First-principles data

We ran r2SCAN meta-GGA on Pd3 S1 (Cmcm) and found that its isochoric heat capacity (50 K) is 34.0 J/(mol K), its isochoric heat capacity (100 K) is 64.0 J/(mol K), its isochoric heat capacity (200 K) is 86.4 J/(mol K), its isochoric heat capacity (298 K) is 93.2 J/(mol K), its isochoric heat capacity (600 K) is 98.0 J/(mol K) and its isochoric heat capacity (1000 K) is 99.2 J/(mol K).